{"formula": "ordered SnSe0.8Te0.2", "sg": "Immm, orthorhombic", "xc": "DFT-r2SCAN", "unit cell volume (20 atoms) [Å³]": 565.9}
{"formula": "calcium thallium aluminum oxide Ca7Tl2AlO2", "sg": "Cmmm, orthorhombic", "xc": "vdW-DF-cx", "cell volume [Å³]": 547.4, "number of formula units Z": 2}
{"formula": "cadmium mercury zinc telluride CdHg2ZnTe4", "sg": "Pm, monoclinic", "xc": "HISS", "conventional cell volume (8 atoms) [Å³]": 264.3}
{"formula": "scandium indium selenide ScInSe2", "sg": "R3m, rhombohedral", "xc": "SevenNet-l3i5 (machine-learned potential)", "unit-cell volume (hexagonal axes, 12 atoms) [Å³]": 312.2, "volume per atom [Å³]": 26.02}
{"formula": "lanthanum cobalt oxide La4CoO8", "sg": "C2/c, monoclinic", "xc": "r²SCAN+U", "unit cell volume (52 atoms) [Å³]": 725.9}
{"formula": "AlB5P6", "sg": "Amm2, orthorhombic", "xc": "GFN1-xTB (tight binding)", "conventional cell volume [Å³]": 422.2, "number of formula units Z": 2}
{"formula": "ordered Sn0.4Si0.6", "sg": "Cm, monoclinic", "xc": "vdW-DF2", "cell volume V [Å³]": 555.1, "number of atoms in the cell": 20}
{"formula": "ZrNiSi", "sg": "Imma", "xc": "SCAN", "unit cell volume (Z = 4) [Å³]": 170.3, "volume per atom [Å³]": 14.19}
{"formula": "intermetallic Ta3Ti", "sg": "Cmmm, orthorhombic", "xc": "DFT-PBE", "volume of the conventional unit cell [Å³]": 144.2, "number of formula units Z": 2}
{"formula": "In2NAs", "sg": "Pmc21", "xc": "CHGNet 0.3.0 (machine-learned potential)", "conventional cell volume [Å³]": 177.2, "number of formula units Z": 2}
{"formula": "SbTe", "sg": "Fm-3m, cubic", "xc": "revTPSS", "volume of the conventional unit cell [Å³]": 245.6, "number of formula units Z": 4}
{"formula": "Mn2O5As", "sg": "C2/c, monoclinic", "xc": "DFT-r2SCAN", "unit-cell volume [Å³]": 393.9, "number of atoms in the cell": 32, "volume per atom [Å³]": 12.31}
{"formula": "intermetallic Rh2Cu7", "sg": "Fmmm, orthorhombic", "xc": "DFT-HSE06", "unit-cell volume (Z = 4) [Å³]": 445.2, "volume per atom [Å³]": 12.37}
{"formula": "Zn2Mg2STe3", "sg": "R3m, rhombohedral", "xc": "PET-OMAD-S (machine-learned potential)", "cell volume (hexagonal axes, 24 atoms) [Å³]": 672.9, "volume per atom [Å³]": 28.04}
{"formula": "SnSrLi2Te2Se2", "sg": "Fmm2, orthorhombic", "xc": "PET-OMat-S (machine-learned potential)", "unit-cell volume (Z = 4) [Å³]": 936.7}
{"formula": "intermetallic LaMnNi2", "sg": "Cmcm, orthorhombic", "xc": "DFT-r2SCAN", "unit-cell volume [Å³]": 289.0, "number of formula units Z": 4, "volume per atom [Å³]": 18.06}